hexagonal ZrCaB4 (P6/mmm, hexagonal) by DFT (PBEsol) → volume 11.0 Å³/atom